First-principles data

| Formula | Symmetry | Method | Result |
|---|---|---|---|
| Sn3PtS2Se6 | P2/m | MACE-MPA-0+D3(BJ) (machine-learned potential) | volume of the conventional unit cell (12 atoms) 285.1 Å³ |
| Ti2Mg | Cmcm | HISS+SOC | volume of the conventional unit cell 218.1 Å³; number of atoms in the cell 12; volume per atom 18.18 Å³ |
| Zn15PdO16 (zinc palladium oxide) | P1 | DFT (r2SCAN) | volume of the unit cell 382.7 Å³; number of formula units Z 1 |
| Ti5C4O | Immm | DFT (r2SCAN) | unit cell volume (20 atoms) 201.2 Å³ |
| chalcopyrite cadmium silicon arsenide | - | r2SCAN+rVV10 | unit cell volume 378.7 Å³; number of atoms in the cell 16 |
| L12 trinickel aluminide | - | DFT (r2SCAN) | conventional cell volume 43.84 Å³; number of atoms in the cell 4; volume per atom 10.96 Å³ |
| YSbS | P4/nmm | DFT (r2SCAN) | unit cell volume (6 atoms) 143.4 Å³ |
| Ga2AlPAs2 | Imm2 | PET-OMat-S (machine-learned potential) | conventional cell volume (12 atoms) 272.5 Å³ |
| HfHO | P4/nmm | DFT (r2SCAN) | cell volume V 54.06 Å³; number of formula units Z 2 |
| TcSb (technetium antimonide) | P2_13 | DFT (r2SCAN) | volume of the conventional unit cell 144.8 Å³; number of atoms in the cell 8 |
| MgZrN2 | R-3m | DFT (r2SCAN) | cell volume (hexagonal axes, 12 atoms) 137.3 Å³; volume per atom 11.44 Å³ |
| CoRhNiAl3 intermetallic | P4mm | PET-OMat-S (machine-learned potential) | unit cell volume (6 atoms) 74.56 Å³; volume per atom 12.43 Å³ |